DFT results

When MgAl2Ge2 (P-3m1) is calculated with DFT-PBE, the mass per unit volume is 3.69 g/cm^3, the energy relative to competing phases is -3 meV per atom, the cohesive energy is 3.25 eV atom⁻¹ and the density of states at the Fermi energy is 0.21 per eV per atom.
When CuF6Mn2 (Cmc2_1, orthorhombic) is calculated with r²SCAN+U, the ΔHf is -2.55 eV atom⁻¹.